First-principles data

According to PBE, hexagonal FeSe in P6_3/mmc, no. 194 has a volume of the unit cell of 64.01 Å³, a number of atoms in the cell of 4 and a volume per atom of 16.00 Å³.
At the r2SCAN+rVV10 level, Rb2NaAlSb2 in Ibam, no. 72 shows a unit cell volume of 816.2 Å³ and a number of atoms in the cell of 24.
According to LDA, Cd2SeTe in R3m, no. 160 has a unit cell volume (hexagonal axes) of 365.7 Å³ and a number of formula units Z of 3.
According to PBEsol, PoAlGaS4 in I-4, no. 82 has a cell volume V of 326.7 Å³ and a number of formula units Z of 2.
At the r2SCAN level, ZrNiAl-type YPdAl shows a conventional cell volume (9 atoms) of 178.7 Å³ and a volume per atom of 19.86 Å³.
At the r2SCAN+U level, Li2Ba7SrMn2W2Te2O24 in R3m, no. 160 shows a cell volume V (hexagonal axes) of 1662 Å³ and a number of atoms in the cell of 120.
According to r2SCAN, Pt4Au5P in Cmmm has a conventional cell volume of 656.0 Å³ and a number of formula units Z of 4.
According to r2SCAN, face-centered cubic Cu has a cell volume of 45.71 Å³ and a number of atoms in the cell of 4.
At the PBEsol level, IrAl3 in R-3m, no. 166 shows a volume of the unit cell (hexagonal axes, 12 atoms) of 181.2 Å³.
At the r2SCAN level, Ir2Cu2S5O in P1, no. 1 shows a volume of the unit cell of 161.8 Å³ and a number of atoms in the cell of 10.
At the PBEsol level, La3YAs4 in Pm-3m, no. 221 shows a conventional cell volume (8 atoms) of 219.1 Å³.
At the r2SCAN level, KBa2ReO6 in P2_1/c, no. 14 shows a conventional cell volume (Z = 2) of 326.2 Å³.
At the PBEsol level, SrHfSn2O6 in F-43m, no. 216 shows a unit cell volume of 543.3 Å³ and a number of formula units Z of 4.
According to r2SCAN, YSc2Ga2N5 in Imm2, no. 44 has a cell volume of 228.2 Å³ and a number of atoms in the cell of 20.
At the r2SCAN+U level, Cu2MnSnO4 in P2/m, no. 10 shows a unit cell volume (Z = 1) of 104.1 Å³ and a volume per atom of 13.01 Å³.
According to HSE06, V6MoFe in Pm-3 has a unit-cell volume (8 atoms) of 103.6 Å³.
At the r2SCAN level, Li2NiN in P6/mmm shows a volume of the unit cell (Z = 1) of 42.76 Å³.
At the PBEsol level, Ag2MnSnS4 in I-42m, no. 121 shows a volume of the conventional unit cell (Z = 2) of 361.2 Å³.
At the PET-OMAD-S (machine-learned potential) level, Pb2GeSn in P-4m2 shows a cell volume of 139.2 Å³ and a number of formula units Z of 1.
At the PBEsol level, Sc4Rh2CoNi in C2/m shows a volume of the unit cell of 249.8 Å³ and a number of atoms in the cell of 16.
According to r2SCAN, LiYb3Cd2 in P-3m1, no. 164 has a unit cell volume of 159.3 Å³ and a number of formula units Z of 1.
At the SevenNet-0 (machine-learned potential) level, thortveitite-type Cd2As2O7 in C2/m, no. 12 shows a cell volume V of 319.6 Å³, a number of atoms in the cell of 22 and a volume per atom of 14.53 Å³.
At the r2SCAN level, SrAg3Bi2 in P-3m1 shows a unit cell volume of 157.6 Å³ and a number of atoms in the cell of 6.
According to HSE06, Sr2GaP2O8F2 in P2_1/c, no. 14 has a unit-cell volume of 775.9 Å³ and a number of atoms in the cell of 60.
According to r2SCAN, CsB4CN3 in P6_3/mmc, no. 194 has a volume of the unit cell (18 atoms) of 272.3 Å³ and a volume per atom of 15.13 Å³.
At the LDA level, ZrTaP in P-62m, no. 189 shows a unit cell volume of 145.7 Å³ and a number of atoms in the cell of 9.
According to r2SCAN+rVV10, Ni2IrSe6 in C2/m has a unit-cell volume of 337.0 Å³, a number of atoms in the cell of 18 and a volume per atom of 18.72 Å³.
According to SCAN+rVV10, MgPbSe2 in Pmn2_1, no. 31 has a volume of the unit cell of 211.3 Å³ and a number of formula units Z of 2.
According to LDA, NiAuSn2 in P-3m1, no. 164 has a conventional cell volume (Z = 1) of 75.06 Å³.
At the PET-MAD-S 1.6 (machine-learned potential) level, α-quartz SiO2 in P3221 shows a unit cell volume (9 atoms) of 113.9 Å³.
At the PBEsol level, ScGaN2 in Cm, no. 8 shows a volume of the conventional unit cell of 197.4 Å³, a number of formula units Z of 4 and a volume per atom of 12.34 Å³.
At the r2SCAN level, PtMgIn in F-43m, no. 216 shows a cell volume V of 252.4 Å³ and a number of formula units Z of 4.